First-principles data

* Pd₇Ge₂Te [I4/mmm]: r²SCAN plasma frequency ω_p 4.82 eV, RMS Fermi velocity 6.91 ×10⁵ m/s, interconnect figure of merit ρλ 15.2 ×10⁻¹⁶ Ω m², minimum plasma energy ħω_p 3.93 eV, maximum plasma frequency 5.21 eV, resistivity scaling figure of merit ρλ for the best axis 13.2 ×10⁻¹⁶ Ω m²
* NbW₅Mo₄ [P4/mmm]: r²SCAN plasma frequency ω_p 6.50 eV, RMS Fermi velocity 7.46 ×10⁵ m/s, interconnect figure of merit ρλ 9.50 ×10⁻¹⁶ Ω m², minimum plasma energy ħω_p 6.06 eV, maximum plasma frequency 6.72 eV, resistivity scaling figure of merit ρλ for the best axis 8.96 ×10⁻¹⁶ Ω m²
* AsTe [Fm3̄m]: r2SCAN+rVV10 plasma frequency ω_p 11.47 eV, RMS Fermi velocity 16.5 ×10⁵ m/s, interconnect figure of merit ρλ 6.24 ×10⁻¹⁶ Ω m²
* Pt5ZnAl2 [Cmmm]: r²SCAN plasma frequency ω_p 3.09 eV, RMS Fermi velocity 6.13 ×10⁵ m/s, interconnect figure of merit ρλ 32.9 ×10⁻¹⁶ Ω m², minimum plasma energy ħω_p 2.80 eV, maximum plasma frequency 3.61 eV, resistivity scaling figure of merit ρλ for the best axis 26.6 ×10⁻¹⁶ Ω m²
* Sr2CuGa3Al4 [P-4m2]: r²SCAN plasma frequency ω_p 4.21 eV, RMS Fermi velocity 6.96 ×10⁵ m/s, interconnect figure of merit ρλ 20.6 ×10⁻¹⁶ Ω m², minimum plasma energy ħω_p 2.22 eV, maximum plasma frequency 4.91 eV, resistivity scaling figure of merit ρλ for the best axis 15.8 ×10⁻¹⁶ Ω m²
* Mg₂CoIrP₂ [Ibam]: r²SCAN plasma frequency ω_p 2.37 eV, RMS Fermi velocity 3.03 ×10⁵ m/s, interconnect figure of merit ρλ 28.4 ×10⁻¹⁶ Ω m², minimum plasma energy ħω_p 1.87 eV, maximum plasma frequency 2.64 eV, resistivity scaling figure of merit ρλ for the best axis 23.9 ×10⁻¹⁶ Ω m²
* NiPd₁₄Ag [Amm2]: r²SCAN plasma frequency ω_p 4.77 eV, RMS Fermi velocity 3.63 ×10⁵ m/s, interconnect figure of merit ρλ 10.1 ×10⁻¹⁶ Ω m², minimum plasma energy ħω_p 3.94 eV, maximum plasma frequency 5.27 eV, resistivity scaling figure of merit ρλ for the best axis 8.41 ×10⁻¹⁶ Ω m²
* Y₃Cu₂Sn₄ [C2/m]: r²SCAN plasma frequency ω_p 3.05 eV, RMS Fermi velocity 5.49 ×10⁵ m/s, interconnect figure of merit ρλ 30.4 ×10⁻¹⁶ Ω m², minimum plasma energy ħω_p 2.50 eV, maximum plasma frequency 3.38 eV, resistivity scaling figure of merit ρλ for the best axis 25.8 ×10⁻¹⁶ Ω m²